DFT results

| Formula | Space group | Method | Polycrystalline transverse sound velocity [km/s] | θD^el [K] |
|---|---|---|---|---|
| hexagonal Cu12AlSn3 | P-6m2 | PET-OMat-S (machine-learned potential) | 2.226 | 308.7 |